Computed values

1. ScTiGe (P4/nmm, tetragonal): PBEsol+DMFT calculated band gap 0.00 eV
2. GaAlSb2 (I-42d), Ga vacancy: HSE transition level above valence band (-1/-2) 0.52 eV, transition level below conduction band (-1/-2) 0.90 eV, transition level above valence band (-2/-3) 0.89 eV, transition level below conduction band (-2/-3) 0.52 eV
3. V6Rh5Pt (Immm): r²SCAN net moment 0.00 μB per atom
4. SrLaAsTe (R3m), electrons: HSE06+SOC Seebeck coefficient at 300 K (doping 1e+18 per cm³) -486 μV/K, Seebeck coefficient at 300 K (doping 1e+19 per cm³) -291 μV/K, Seebeck coefficient at 300 K (doping 1e+20 per cm³) -117 μV/K, Seebeck coefficient at 300 K (doping 1e+21 per cm³) -29 μV/K